MoZrTiN3 in I4mm, no. 107
functional: PET-OMAD-S (machine-learned potential)
cell volume V (Z = 2): 124.8 Å³